We ran DFT-r2SCAN on ZnMo3N6 (R3m) and found that its volume per atom is 9.6 Å³/atom.

We ran DFT-r2SCAN on CaPtPdGe₂ (No. 119) and found that its volume per atom is 18.8 Å³/atom.

We ran DFT-r2SCAN on Mo₄SiO₈ (No. 216) and found that its volume per atom is 10.8 Å³/atom.

We ran N12 on Al4As3Sb (R3m) and found that its volume per atom is 23.8 Å³/atom.